First-principles data

## Ba4BiPO (I4mm), electrons
HSE06 with spin–orbit coupling results
S at carrier concentration 1e+18 cm⁻³ and T = 600 K: -440 μV/K
S at carrier concentration 1e+19 cm⁻³ and T = 600 K: -250 μV/K
S at carrier concentration 1e+20 cm⁻³ and T = 600 K: -100 μV/K

## Mg2HgZnS4 (I-42m), electrons
HSE06 with spin–orbit coupling results
S at carrier concentration 1e+18 cm⁻³ and T = 600 K: -396 μV/K
S at carrier concentration 1e+19 cm⁻³ and T = 600 K: -206 μV/K
S at carrier concentration 1e+20 cm⁻³ and T = 600 K: -68 μV/K

## P (P-3m1, No. 164), hole transport
r²SCAN with spin–orbit coupling results
remark: The undoped crystal's own electrons and holes change the coefficient by 10 μV/K or more up to 10¹⁹ per cm³ at 600 K and up to 10²⁰ at 900 K, and the second set's often at heavier doping and lower temperature too. Those values, of which some even have their sign reversed, hang on the gap, and on giving electrons and holes the same relaxation time. r2SCAN usually makes a gap too narrow. HSE06 gives these bands a gap of 0.81 eV
S at carrier concentration 1e+18 cm⁻³ and T = 600 K: -109 μV/K
S at carrier concentration 1e+19 cm⁻³ and T = 600 K: 211 μV/K
S at carrier concentration 1e+20 cm⁻³ and T = 600 K: 226 μV/K
S at carrier concentration 1e+21 cm⁻³ and T = 600 K: 60 μV/K

## B2BaO6Sn (R-3, No. 148), hole transport
HSE06 with spin–orbit coupling results
remark: The holes are so heavy that they may hop rather than move in bands, which the calculation assumes
S at carrier concentration 1e+18 cm⁻³ and T = 600 K: 842 μV/K
S at carrier concentration 1e+19 cm⁻³ and T = 600 K: 644 μV/K
S at carrier concentration 1e+20 cm⁻³ and T = 600 K: 445 μV/K
S at carrier concentration 1e+21 cm⁻³ and T = 600 K: 245 μV/K

## HfS3 (Cmcm, No. 63), electron carriers
r²SCAN with spin–orbit coupling results
S at carrier concentration 1e+18 cm⁻³ and T = 600 K: -597 μV/K
S at carrier concentration 1e+19 cm⁻³ and T = 600 K: -399 μV/K
S at carrier concentration 1e+20 cm⁻³ and T = 600 K: -210 μV/K
S at carrier concentration 1e+21 cm⁻³ and T = 600 K: -89 μV/K

## PbPdF4 (I4/mcm), holes
HSE06 with spin–orbit coupling results
S at carrier concentration 1e+18 cm⁻³ and T = 600 K: 620 μV/K
S at carrier concentration 1e+19 cm⁻³ and T = 600 K: 422 μV/K
S at carrier concentration 1e+20 cm⁻³ and T = 600 K: 231 μV/K
S at carrier concentration 1e+21 cm⁻³ and T = 600 K: 85 μV/K

## CuHfInS4 (Imma, No. 74), electron carriers
HSE06 with spin–orbit coupling results
S at carrier concentration 1e+18 cm⁻³ and T = 600 K: -476 μV/K
S at carrier concentration 1e+19 cm⁻³ and T = 600 K: -282 μV/K
S at carrier concentration 1e+20 cm⁻³ and T = 600 K: -125 μV/K
S at carrier concentration 1e+21 cm⁻³ and T = 600 K: -54 μV/K

## F7InSr2 (P21/c, No. 14), hole transport
r²SCAN with spin–orbit coupling results
remark: The holes are so heavy that they may hop rather than move in bands, which the calculation assumes
S at carrier concentration 1e+18 cm⁻³ and T = 600 K: 866 μV/K
S at carrier concentration 1e+19 cm⁻³ and T = 600 K: 668 μV/K
S at carrier concentration 1e+20 cm⁻³ and T = 600 K: 469 μV/K
S at carrier concentration 1e+21 cm⁻³ and T = 600 K: 269 μV/K

## In3AlO6 (R-3), electrons
r²SCAN with spin–orbit coupling results
S at carrier concentration 1e+18 cm⁻³ and T = 600 K: -405 μV/K
S at carrier concentration 1e+19 cm⁻³ and T = 600 K: -215 μV/K
S at carrier concentration 1e+20 cm⁻³ and T = 600 K: -72 μV/K

## F13Sb4Tl (I-4, No. 82), electron carriers
r²SCAN with spin–orbit coupling results
S at carrier concentration 1e+18 cm⁻³ and T = 600 K: -670 μV/K
S at carrier concentration 1e+19 cm⁻³ and T = 600 K: -472 μV/K
S at carrier concentration 1e+20 cm⁻³ and T = 600 K: -281 μV/K
S at carrier concentration 1e+21 cm⁻³ and T = 600 K: -124 μV/K

## CaN2Ti (Pmmn, No. 59), hole transport
r²SCAN with spin–orbit coupling results
remark: The undoped crystal's own electrons and holes change the coefficient by 10 μV/K or more up to 10¹⁸ per cm³ at 900 K, and the second set's often at heavier doping and lower temperature too. Those values hang on the gap, and on giving electrons and holes the same relaxation time. r2SCAN usually makes a gap too narrow. HSE06 gives these bands a gap of 1.84 eV
S at carrier concentration 1e+18 cm⁻³ and T = 600 K: 597 μV/K
S at carrier concentration 1e+19 cm⁻³ and T = 600 K: 401 μV/K
S at carrier concentration 1e+20 cm⁻³ and T = 600 K: 222 μV/K
S at carrier concentration 1e+21 cm⁻³ and T = 600 K: 86 μV/K

## C2F6MgO6S2 (R-3, No. 148), hole transport
r²SCAN with spin–orbit coupling results
remark: The holes are so heavy that they may hop rather than move in bands, which the calculation assumes
S at carrier concentration 1e+18 cm⁻³ and T = 600 K: 879 μV/K
S at carrier concentration 1e+19 cm⁻³ and T = 600 K: 680 μV/K
S at carrier concentration 1e+20 cm⁻³ and T = 600 K: 482 μV/K
S at carrier concentration 1e+21 cm⁻³ and T = 600 K: 281 μV/K

## AgInSnS4 (Imma), holes
r²SCAN with spin–orbit coupling results
remark: The undoped crystal's own electrons and holes change the coefficient by 10 μV/K or more up to 10¹⁹ per cm³ at 900 K, and the second set's often at heavier doping and lower temperature too. Those values hang on the gap, and on giving electrons and holes the same relaxation time. r2SCAN usually makes a gap too narrow. HSE06 gives these bands a gap of 1.45 eV
S at carrier concentration 1e+18 cm⁻³ and T = 600 K: 770 μV/K
S at carrier concentration 1e+19 cm⁻³ and T = 600 K: 573 μV/K
S at carrier concentration 1e+20 cm⁻³ and T = 600 K: 376 μV/K
S at carrier concentration 1e+21 cm⁻³ and T = 600 K: 185 μV/K

## BaY2Si2O7F2 (P-1), holes
HSE06 with spin–orbit coupling results
remark: The holes are so heavy that they may hop rather than move in bands, which the calculation assumes
S at carrier concentration 1e+18 cm⁻³ and T = 600 K: 735 μV/K
S at carrier concentration 1e+19 cm⁻³ and T = 600 K: 536 μV/K
S at carrier concentration 1e+20 cm⁻³ and T = 600 K: 337 μV/K
S at carrier concentration 1e+21 cm⁻³ and T = 600 K: 131 μV/K

## BaO8P2Pd (C2/m, No. 12), hole transport
r²SCAN with spin–orbit coupling results
remark: The undoped crystal's own electrons and holes change the coefficient by 10 μV/K or more up to 10¹⁸ per cm³ at 900 K, and the second set's often at heavier doping and lower temperature too. Those values hang on the gap, and on giving electrons and holes the same relaxation time. r2SCAN usually makes a gap too narrow. HSE06 gives these bands a gap of 2.62 eV
S at carrier concentration 1e+18 cm⁻³ and T = 600 K: 749 μV/K
S at carrier concentration 1e+19 cm⁻³ and T = 600 K: 551 μV/K
S at carrier concentration 1e+20 cm⁻³ and T = 600 K: 352 μV/K
S at carrier concentration 1e+21 cm⁻³ and T = 600 K: 151 μV/K

## rutile GeO2, electron carriers
HSE06 with spin–orbit coupling results
S at carrier concentration 1e+18 cm⁻³ and T = 600 K: -418 μV/K
S at carrier concentration 1e+19 cm⁻³ and T = 600 K: -227 μV/K
S at carrier concentration 1e+20 cm⁻³ and T = 600 K: -77 μV/K

## beta-CrHgO4, electron carriers
HSE06 with spin–orbit coupling results
S at carrier concentration 1e+18 cm⁻³ and T = 600 K: -681 μV/K
S at carrier concentration 1e+19 cm⁻³ and T = 600 K: -483 μV/K
S at carrier concentration 1e+20 cm⁻³ and T = 600 K: -288 μV/K
S at carrier concentration 1e+21 cm⁻³ and T = 600 K: -119 μV/K

## CuIn3P2Te2 (P-4m2, No. 115), hole transport
r²SCAN with spin–orbit coupling results
remark: The undoped crystal's own electrons and holes change the coefficient by 10 μV/K or more up to 10¹⁹ per cm³ at 600 K and up to 10¹⁹ at 900 K, and the second set's often at heavier doping and lower temperature too. Those values, of which some even have their sign reversed, hang on the gap, and on giving electrons and holes the same relaxation time. r2SCAN usually makes a gap too narrow. HSE06 gives these bands a gap of 0.66 eV
S at carrier concentration 1e+18 cm⁻³ and T = 600 K: -40 μV/K
S at carrier concentration 1e+19 cm⁻³ and T = 600 K: 336 μV/K
S at carrier concentration 1e+20 cm⁻³ and T = 600 K: 212 μV/K
S at carrier concentration 1e+21 cm⁻³ and T = 600 K: 92 μV/K

## rock-salt CsF, electron carriers
r²SCAN with spin–orbit coupling results
S at carrier concentration 1e+18 cm⁻³ and T = 600 K: -599 μV/K
S at carrier concentration 1e+19 cm⁻³ and T = 600 K: -404 μV/K
S at carrier concentration 1e+20 cm⁻³ and T = 600 K: -227 μV/K
S at carrier concentration 1e+21 cm⁻³ and T = 600 K: -85 μV/K

## Ba2N2Zn (I4/mmm, No. 139), electron carriers
r²SCAN with spin–orbit coupling results
remark: The undoped crystal's own electrons and holes change the coefficient by 10 μV/K or more up to 10¹⁸ per cm³ at 600 K and up to 10¹⁹ at 900 K, and the second set's often at heavier doping and lower temperature too. Those values hang on the gap, and on giving electrons and holes the same relaxation time. r2SCAN usually makes a gap too narrow. HSE06 gives these bands a gap of 1.21 eV
S at carrier concentration 1e+18 cm⁻³ and T = 600 K: -580 μV/K
S at carrier concentration 1e+19 cm⁻³ and T = 600 K: -424 μV/K
S at carrier concentration 1e+20 cm⁻³ and T = 600 K: -231 μV/K
S at carrier concentration 1e+21 cm⁻³ and T = 600 K: -74 μV/K

## Cu2O (Cmcm, No. 63), electron carriers
r²SCAN with spin–orbit coupling results
remark: The undoped crystal's own electrons and holes change the coefficient by 10 μV/K or more up to 10¹⁸ per cm³ at 600 K and up to 10¹⁹ at 900 K, and the second set's often at heavier doping and lower temperature too. Those values hang on the gap, and on giving electrons and holes the same relaxation time. r2SCAN usually makes a gap too narrow. HSE06 gives these bands a gap of 1.89 eV
S at carrier concentration 1e+18 cm⁻³ and T = 600 K: -535 μV/K
S at carrier concentration 1e+19 cm⁻³ and T = 600 K: -429 μV/K
S at carrier concentration 1e+20 cm⁻³ and T = 600 K: -234 μV/K
S at carrier concentration 1e+21 cm⁻³ and T = 600 K: -70 μV/K

## ordered Hf0.5Ti0.5O2 (I41md, No. 109), electron carriers
r²SCAN with spin–orbit coupling results
S at carrier concentration 1e+18 cm⁻³ and T = 600 K: -849 μV/K
S at carrier concentration 1e+19 cm⁻³ and T = 600 K: -651 μV/K
S at carrier concentration 1e+20 cm⁻³ and T = 600 K: -452 μV/K
S at carrier concentration 1e+21 cm⁻³ and T = 600 K: -255 μV/K

## CdBe2Se3 (Fdd2), electrons
r²SCAN with spin–orbit coupling results
S at carrier concentration 1e+18 cm⁻³ and T = 600 K: -434 μV/K
S at carrier concentration 1e+19 cm⁻³ and T = 600 K: -250 μV/K
S at carrier concentration 1e+20 cm⁻³ and T = 600 K: -121 μV/K

## Se2Te (R-3m, No. 166), electron carriers
r²SCAN with spin–orbit coupling results
remark: The undoped crystal's own electrons and holes change the coefficient by 10 μV/K or more up to 10¹⁸ per cm³ at 300 K, up to 10¹⁹ at 600 K and up to 10¹⁹ at 900 K, and the second set's often at heavier doping and lower temperature too. Those values hang on the gap, and on giving electrons and holes the same relaxation time. r2SCAN usually makes a gap too narrow. HSE06 gives these bands a gap of 0.25 eV
S at carrier concentration 1e+18 cm⁻³ and T = 600 K: -29 μV/K
S at carrier concentration 1e+19 cm⁻³ and T = 600 K: -97 μV/K
S at carrier concentration 1e+20 cm⁻³ and T = 600 K: -101 μV/K

## AsInTe3 (P21/m, No. 11), hole transport
r²SCAN with spin–orbit coupling results
remark: The undoped crystal's own electrons and holes change the coefficient by 10 μV/K or more up to 10²⁰ per cm³ at 300 K, up to 10²¹ at 600 K and up to 10²¹ at 900 K, and the second set's often at heavier doping and lower temperature too. Those values, of which some even have their sign reversed, hang on the overlap, and on giving electrons and holes the same relaxation time. r2SCAN can close a real gap. HSE06 gives these bands a gap of 0.09 eV
S at carrier concentration 1e+18 cm⁻³ and T = 600 K: -30 μV/K
S at carrier concentration 1e+19 cm⁻³ and T = 600 K: -20 μV/K
S at carrier concentration 1e+20 cm⁻³ and T = 600 K: 63 μV/K
S at carrier concentration 1e+21 cm⁻³ and T = 600 K: 110 μV/K

## O7Si2Y2 (Pnma, No. 62), hole transport
r²SCAN with spin–orbit coupling results
S at carrier concentration 1e+18 cm⁻³ and T = 600 K: 755 μV/K
S at carrier concentration 1e+19 cm⁻³ and T = 600 K: 556 μV/K
S at carrier concentration 1e+20 cm⁻³ and T = 600 K: 358 μV/K
S at carrier concentration 1e+21 cm⁻³ and T = 600 K: 157 μV/K

## As2Ba3P (P-62m, No. 189), hole transport
r²SCAN with spin–orbit coupling results
remark: The undoped crystal's own electrons and holes change the coefficient by 10 μV/K or more up to 10¹⁸ per cm³ at 600 K and up to 10²⁰ at 900 K, and the second set's often at heavier doping and lower temperature too. Those values, of which some even have their sign reversed, hang on the gap, and on giving electrons and holes the same relaxation time. r2SCAN usually makes a gap too narrow. HSE06 gives these bands a gap of 0.91 eV
S at carrier concentration 1e+18 cm⁻³ and T = 600 K: 175 μV/K
S at carrier concentration 1e+19 cm⁻³ and T = 600 K: 490 μV/K
S at carrier concentration 1e+20 cm⁻³ and T = 600 K: 312 μV/K
S at carrier concentration 1e+21 cm⁻³ and T = 600 K: 171 μV/K

## γ-CaO4S (P6222, No. 180), hole transport
HSE06 with spin–orbit coupling results
S at carrier concentration 1e+18 cm⁻³ and T = 600 K: 756 μV/K
S at carrier concentration 1e+19 cm⁻³ and T = 600 K: 557 μV/K
S at carrier concentration 1e+20 cm⁻³ and T = 600 K: 360 μV/K
S at carrier concentration 1e+21 cm⁻³ and T = 600 K: 170 μV/K

## cubic Dy2O3, electron carriers
r²SCAN with spin–orbit coupling results
S at carrier concentration 1e+18 cm⁻³ and T = 600 K: -494 μV/K
S at carrier concentration 1e+19 cm⁻³ and T = 600 K: -298 μV/K
S at carrier concentration 1e+20 cm⁻³ and T = 600 K: -125 μV/K

## alpha-BaO8P2Sn, electron carriers
r²SCAN with spin–orbit coupling results
S at carrier concentration 1e+18 cm⁻³ and T = 600 K: -534 μV/K
S at carrier concentration 1e+19 cm⁻³ and T = 600 K: -337 μV/K
S at carrier concentration 1e+20 cm⁻³ and T = 600 K: -157 μV/K
S at carrier concentration 1e+21 cm⁻³ and T = 600 K: -55 μV/K

## In3S6Sc (R3, No. 146), electron carriers
r²SCAN with spin–orbit coupling results
S at carrier concentration 1e+18 cm⁻³ and T = 600 K: -540 μV/K
S at carrier concentration 1e+19 cm⁻³ and T = 600 K: -344 μV/K
S at carrier concentration 1e+20 cm⁻³ and T = 600 K: -168 μV/K
S at carrier concentration 1e+21 cm⁻³ and T = 600 K: -87 μV/K

## β-B3Si, electron carriers
r²SCAN with spin–orbit coupling results
S at carrier concentration 1e+18 cm⁻³ and T = 600 K: -612 μV/K
S at carrier concentration 1e+19 cm⁻³ and T = 600 K: -414 μV/K
S at carrier concentration 1e+20 cm⁻³ and T = 600 K: -224 μV/K
S at carrier concentration 1e+21 cm⁻³ and T = 600 K: -65 μV/K